Simulation summary

| compound | symmetry | functional | remark | result |
|---|---|---|---|---|
| SrCdCoF6 | P-31c | r2SCAN+U | - | saturation magnetization 0.25 T |
| ScTa2Co9 | R-3m | r2SCAN | - | saturation magnetization 1.06 T; Fermi-level spin polarization -39 % |
| Ni15Sb4As | P4/mmm | r2SCAN | - | saturation magnetization 0.085 T; Fermi-level spin polarization 18 % |
| USiSe | I4/mmm | r2SCAN | - | saturation magnetization 0.39 T; Fermi-level spin polarization 67 % |
| Sc2ZrRu3Si3 | Amm2 | r2SCAN | - | saturation magnetization 0.005 T; Fermi-level spin polarization 7 % |
| C16H20Co3N14O12 | P-1 | r2SCAN+rVV10 | - | saturation magnetization 0.17 T |
| FeB31N32 | Imm2 | vdW-DF3-opt2 | the magnetic order is undecided | saturation magnetization 0.06 T |
| In2USe3 | C2/m | r2SCAN+rVV10 | - | saturation magnetization 0.14 T; Fermi-level spin polarization 66 % |